wurtzite-derived Mg2PN3 by r2SCAN -> ferroelectric switching barrier (upper bound) 204 meV atom⁻¹, upper bound on the polar well depth 204 meV atom⁻¹, upper limit on the intrinsic ferroelectric switching field E_sw 55.8 MV/cm, E_nonpolar − E_polar 204 meV atom⁻¹